Computed values

compound  space group  functional  volume [Å³ per atom]
SnGe  Pmma  GGA-PBEsol  28.5